{"formula": "cubic ScRh2In", "sg": "Fm-3m", "xc": "r2SCAN", "shear modulus [GPa]": 82, "Young's modulus [GPa]": 211}
{"formula": "rhombohedral NaClF6", "sg": "R-3m", "xc": "BEEF-vdW", "formation energy [eV per atom]": -1.1}